[r2SCAN meta-GGA] alpha-Al₂O₃, Si incorporated on the Al sublattice paired with an O vacancy (remark: Si_Al–v_O can rearrange into a lower defect): lowest energy found relative to the nearest pair (charge +3, 3.22 Å apart) = -0.05 eV, lowest energy found relative to the nearest pair (charge +3, 3.43 Å apart) = -0.05 eV, lowest energy found relative to the nearest pair (charge +3, 3.56 Å apart) = -0.09 eV, lowest energy found relative to the nearest pair (charge +3, 3.86 Å apart) = 0.01 eV, lowest energy found relative to the nearest pair (charge +3, 4.16 Å apart) = -0.02 eV, lowest energy found relative to the nearest pair (charge +3, 4.33 Å apart) = -0.07 eV